Computed values

Within HSE, NbCl4F in No. 2 is found to have a calculated lowest direct bandgap of 3.72 eV and a calculated energy gap including spin-orbit interaction of 3.69 eV.
FeI2 in P-3m1 was studied in RPBE, where its calculated lowest direct bandgap equals 0.30 eV.
Within HSE, U2O2Se in No. 164 is found to have a calculated lowest direct bandgap of 0.22 eV.
CsAtCl6 in No. 166 was studied in HSE, where its calculated lowest direct bandgap equals 3.50 eV, its calculated energy gap including spin-orbit interaction equals 1.98 eV and its calculated Eg^dir (with SOC) equals 1.98 eV.
Within HSE, CsKSnS3 in C2/m is found to have a calculated lowest direct bandgap of 3.46 eV, a calculated energy gap including spin-orbit interaction of 3.40 eV and a calculated Eg^dir (with SOC) of 3.46 eV.
Within HSE, CsSbCl4 in No. 12 is found to have a calculated lowest direct bandgap of 4.64 eV, a calculated energy gap including spin-orbit interaction of 4.24 eV and a calculated Eg^dir (with SOC) of 4.49 eV.
Within HSE, Sr2GdIrO6 in No. 14 is found to have a calculated lowest direct bandgap of 1.19 eV.
Within HSE, RbTlOsF6 in No. 149 is found to have a calculated lowest direct bandgap of 2.24 eV.
Within HSE, LaGaSe3 in No. 12 is found to have a calculated lowest direct bandgap of 1.98 eV and a calculated energy gap including spin-orbit interaction of 1.89 eV.
Within HSE, V3As2O9 in No. 100 is found to have a calculated lowest direct bandgap of 3.87 eV.
AlTe in P63/mmc was studied in HSE, where its calculated lowest direct bandgap equals 2.47 eV.
Within HSE, CH2HgN5 in P21/c is found to have a calculated lowest direct bandgap of 4.63 eV, a calculated energy gap including spin-orbit interaction of 4.47 eV and a calculated Eg^dir (with SOC) of 4.59 eV.
Within HSE, SrP6N12H4 in No. 42 is found to have a calculated lowest direct bandgap of 6.32 eV.
Within HSE, Na2Ag2ThS4 in No. 12 is found to have a calculated lowest direct bandgap of 2.57 eV, a calculated energy gap including spin-orbit interaction of 2.56 eV and a calculated Eg^dir (with SOC) of 2.56 eV.
Within HSE, BaCd(SeO3)2 in No. 62 is found to have a calculated lowest direct bandgap of 4.66 eV and a calculated energy gap including spin-orbit interaction of 4.64 eV.
C18H14O4 in P-1 was studied in HSE, where its calculated lowest direct bandgap equals 2.82 eV and its calculated energy gap including spin-orbit interaction equals 2.76 eV.
Within r2SCAN+rVV10, PuSI in No. 59 is found to have a calculated lowest direct bandgap of 0.17 eV and a calculated energy gap including spin-orbit interaction of 0.18 eV.
Within HSE, BaSr2Po3 in P-3m1 is found to have a calculated lowest direct bandgap of 2.45 eV, a calculated energy gap including spin-orbit interaction of 1.28 eV and a calculated Eg^dir (with SOC) of 1.64 eV.
BaB2S6 in No. 64 was studied in GW (G0W0@r2SCAN), where its calculated lowest direct bandgap equals 4.34 eV, its quasiparticle residue at the top of the valence band equals 0.78, its quasiparticle residue at the bottom of the conduction band equals 0.79, its calculated energy gap including spin-orbit interaction equals 4.27 eV and its calculated Eg^dir (with SOC) equals 4.34 eV.
Within r2SCAN+rVV10, CsHgScTe3 in No. 63 is found to have a calculated lowest direct bandgap of 1.04 eV and a calculated energy gap including spin-orbit interaction of 0.82 eV.
Na3Li2RuO6 in No. 12 was studied in HSE, where its calculated lowest direct bandgap equals 1.15 eV.
ZnAlAsSe in No. 160 was studied in GW (G0W0@r2SCAN), where its calculated lowest direct bandgap equals 2.76 eV, its quasiparticle residue at the top of the valence band equals 0.78, its quasiparticle residue at the bottom of the conduction band equals 0.81, its calculated energy gap including spin-orbit interaction equals 2.66 eV and its calculated Eg^dir (with SOC) equals 2.66 eV.
Within HSE, potassium tetracyanocadmate in No. 227 is found to have a calculated lowest direct bandgap of 7.79 eV.
Within HSE, changchengite (BiIrS) is found to have a calculated lowest direct bandgap of 1.77 eV.
Within HSE, Sr6PN2F3 in C2/m is found to have a calculated lowest direct bandgap of 2.10 eV and a calculated energy gap including spin-orbit interaction of 1.96 eV.
Within r2SCAN+U, WMo2O6 in No. 162 is found to have a calculated lowest direct bandgap of 2.02 eV.
MnGa2Ge in No. 136 was studied in HSE, where its calculated lowest direct bandgap equals 0.26 eV.
TlMnNpCl6 in No. 163 was studied in HSE, where its calculated lowest direct bandgap equals 3.67 eV.
Tl2V8O21 in No. 12 was studied in r²SCAN, where its calculated lowest direct bandgap equals 1.63 eV and its calculated energy gap including spin-orbit interaction equals 1.34 eV.
LiFeW2O8 in No. 15 was studied in HSE, where its calculated lowest direct bandgap equals 3.73 eV and its calculated energy gap including spin-orbit interaction equals 3.71 eV.
Mg2SnSe4 in No. 62 was studied in r2SCAN+rVV10, where its calculated lowest direct bandgap equals 1.94 eV.
Hf3GeO8 in No. 215 was studied in HSE, where its calculated lowest direct bandgap equals 6.17 eV and its calculated energy gap including spin-orbit interaction equals 6.14 eV.